Compound; Symmetry; Theory; Result
Ta2NiC; P4/nmm; DFT-r2SCAN; "volume of the unit cell (Z = 2) 103.1 Å³; volume per atom 12.89 Å³"
trinickel aluminide; Fm-3m; EAM (force field); conventional cell volume (Z = 4) 197.0 Å³
La6SbAs2Br6; P-31m; rev-vdW-DF2; "volume of the conventional unit cell (Z = 1) 495.3 Å³; volume per atom 33.02 Å³"
ordered Ba0.5Sr0.25Ca0.25S; Cmmm; DFT-PBEsol; "unit cell volume 455.6 Å³; number of atoms in the cell 16"
BiNiO3; R3c; DFT-PBEsol; cell volume (hexagonal axes, 30 atoms) 333.0 Å³
LuGaO3; P63cm; DFT-r2SCAN; "volume of the conventional unit cell 354.3 Å³; number of formula units Z 6"
AlZn3; R-3m; vdW-DF-cx; unit cell volume (hexagonal axes, Z = 3) 180.2 Å³
Ba2CP2Br2; C2/m; DFT-PBEsol; "unit cell volume (14 atoms) 445.6 Å³; volume per atom 31.83 Å³"